DFT results

With GGA-PBEsol, we obtain for Rb2AuCl [R-3m] a unit cell volume (hexagonal axes) of 451.6 Å³, a number of formula units Z of 3 and a volume per atom of 37.63 Å³.